At the PET-OMAD-S (machine-learned potential) level, tetragonal In₃As₂Sb (I-4m2) shows a volume of the conventional unit cell of 363.5 Å³, a number of formula units Z of 2 and a volume per atom of 30.30 Å³.
At the MACE-MPA-0 (machine-learned potential) level, trigonal InAg (P-3m1) shows a unit cell volume of 87.31 Å³ and a number of atoms in the cell of 4.
At the SevenNet-l3i5+D3(BJ) (machine-learned potential) level, tetragonal Ta₃Zn₂NaO₁₀ (P4/mmm) shows a volume of the conventional unit cell of 225.9 Å³ and a number of atoms in the cell of 16.
At the r²SCAN level, tetragonal ordered In₀.₅Ga₀.₂₅Al₀.₂₅As (I-42m) shows a volume of the unit cell (16 atoms) of 408.2 Å³ and a volume per atom of 25.51 Å³.
According to MACE-MPA-0 (machine-learned potential), rhombohedral ScCsSeTe (R3m) has a cell volume V (hexagonal axes) of 398.6 Å³ and a number of formula units Z of 3.
According to r²SCAN, monoclinic Pt₂Rh₃Ti₄ (C2/m) has a cell volume V (Z = 2) of 271.3 Å³.
According to HSE, In3Al2As3P2 (Cm) has a unit cell volume (20 atoms) of 499.4 Å³.
According to r²SCAN, MgZnP4 (P21/c) has a conventional cell volume of 510.7 Å³ and a number of formula units Z of 4.
At the GGA-PBEsol level, cubic NiHfGe (F-43m) shows a volume of the conventional unit cell (Z = 4) of 194.3 Å³ and a volume per atom of 16.19 Å³.
At the GGA-PBEsol level, hcp Rh shows a unit cell volume of 27.11 Å³ and a number of atoms in the cell of 2.
According to revPBE+D3, TlTiO(PO4) (Pna21) (remark: D3 may have made this false) has a cell volume of 917.1 Å³ and a number of atoms in the cell of 64.
At the r2SCAN+rVV10 level, tetragonal InMn (P4/mmm) shows a unit cell volume (Z = 1) of 36.26 Å³.
At the r2SCAN+rVV10 level, hexagonal Sn₈Co (P-62m) shows a volume of the unit cell of 222.7 Å³ and a number of atoms in the cell of 9.
According to r²SCAN, La2NiPt (Amm2) has a unit-cell volume of 193.3 Å³ and a number of atoms in the cell of 8.
At the GGA-PBEsol level, orthorhombic Ni₃Fe₂Mn₂ (Imm2) (remark: doubtful) shows a unit cell volume of 144.7 Å³ and a number of formula units Z of 2.
According to PET-MAD-S 1.6 (machine-learned potential), Si2CGe (P3m1) has a unit cell volume (Z = 3) of 181.5 Å³.